DFT results

## TiBr2 (titanium bromide) (Fm-3m)
revPBE results
remark: another spin order may be lower
net moment: 2.00 μB/formula unit

## EuCdSTe (R3m)
SCAN results
remark: another spin order may be lower
magnetic moment: 7.0 μB/formula unit

## MnTe (manganese telluride) (Cmc21)
AM05+U results
net moment: 0.00 μB per formula unit

## Ti4MoSi4 (titanium molybdenum silicide) (P41212)
r2SCAN results
magnetic moment: 0.00 μB per formula unit

## Ta-Co compound TaCo5 (Cmmm)
rVV10 results
magnetic moment: 4.85 μB/formula unit

## V-W-Mn compound V3WMn4 (Pmmm)
r2SCAN results
net magnetic moment: 1.96 μB per formula unit

## KCrZr2O6 (P2/m)
r2SCAN+U results
remark: the magnetic order is undecided
net moment: 3.0 μB per formula unit

## Ag7Ge2Cl11 (C2/m)
r2SCAN results
net magnetic moment per formula unit: 0.00 μB

## Ba24Sr7CaO32 (barium strontium calcium oxide) (R3m)
r2SCAN0 results
total spin moment per formula unit: 0.00 μB

## Y7Ni4Sb3Te6 (P31m)
r2SCAN+rVV10 results
net magnetic moment: 0.00 μB/formula unit

## L10 MnRh
r2SCAN+SOC results
remark: other calculations of this phase find no net moment
net magnetic moment: 4.19 μB/formula unit

## Eu3O3Br2 (P4/nmm)
PBE results
magnetic moment per formula unit: 19.00 μB

## C6H4N2O7U (P212121)
r2SCAN+rVV10 results
total spin moment per formula unit: 0.00 μB

## Ca2AgBiS4 (calcium silver bismuth sulfide) (P2/c)
r2SCAN results
magnetic moment: 0.00 μB per formula unit

## Ba-W compound BaW31 (Fm-3m)
PBEsol results
magnetic moment: 0.00 μB/formula unit

## MnPd2PtO6 (Cmmm)
vdW-DF2 results
remark: another spin order may be lower
magnetic moment per formula unit: 3.60 μB